Formula, Space group, Functional, Remark, Result
BaPbZr2O6, R3, r2SCAN, -, net moment per formula unit 0.00 μB
CsCo4Cl8, P3, r²SCAN+U+rVV10, -, magnetic moment 5.00 μB per formula unit
RbTlPt3Se4, Cm, r²SCAN+rVV10, -, net magnetic moment 0.00 μB per formula unit
Fe13Ge3, Pm-3m, PBE, -, net magnetic moment 24.78 μB per formula unit
LiLaO2, P4/nmm, r²SCAN+rVV10, -, total spin moment 0.00 μB/formula unit
CaY2Pd3, P-1, r2SCAN, -, magnetic moment 0.00 μB per formula unit
MoN, P63/mmc, r2SCAN, -, net moment 0.00 μB/formula unit
ScRh6As4, P-6m2, r2SCAN, -, magnetic moment 0.00 μB per formula unit
Pt2Si3, P6_3/mmc, r2SCAN, -, total spin moment per formula unit 0.00 μB
SbVTe4, P-6m2, r2SCAN, another spin order may be lower, total magnetic moment 1.09 μB/formula unit
Fe3Ni, R-3m, MS0, -, net magnetic moment 8.83 μB per formula unit
V2Pt2S6TeSe, P1, HSE06+D3(BJ), another spin order may be lower, total spin moment per formula unit 2.00 μB
Nb3WB4, Amm2, r2SCAN, -, net magnetic moment 0.00 μB/formula unit
ScO(OH)·H2O, P21, r2SCAN, -, magnetic moment per formula unit 0.00 μB
Cs3K2SnP3, P21/c, r²SCAN+rVV10, -, net magnetic moment 0.00 μB/formula unit
Y12Co35GaB24, Cmmm, r2SCAN, the magnetic order is undecided, magnetic moment 3.27 μB per formula unit
Ti2Co2Sn, R-3m, r2SCAN, -, total spin moment 1.14 μB per formula unit
BaAl2Si2, I4/mmm, r2SCAN, -, magnetic moment 0.00 μB per formula unit
Y11Au4In9, Cmmm, r2SCAN, -, magnetic moment 0.33 μB/formula unit
BaCa2, C2/m, r2SCAN, -, magnetic moment 0.1 μB/formula unit
Ag2HgSnSe4, Pmn21, r²SCAN+rVV10, -, net moment per formula unit 0.00 μB
Ca2Al3Sn, R-3m, r2SCAN, -, total magnetic moment 0.00 μB per formula unit
DyPtGe, Pnma, r2SCAN, 4f moments left out, total magnetic moment 0.00 μB/formula unit
Sr3In3Al2, Cmcm, r2SCAN, -, net moment 0.00 μB/formula unit